Calculated properties

Calculations on SrPdAs (strontium palladium arsenide) (P63/mmc) with r²SCAN yield a plasma frequency of 4.66 eV, a √⟨v_F²⟩ of 5.68 ×10⁵ m/s, a product of resistivity and mean free path of 16.5 ×10⁻¹⁶ Ω m², a plasma frequency along the direction where it is lowest of 1.04 eV, a plasma frequency along the direction where it is highest of 5.66 eV and a ρλ product along the best axis of 11.7 ×10⁻¹⁶ Ω m².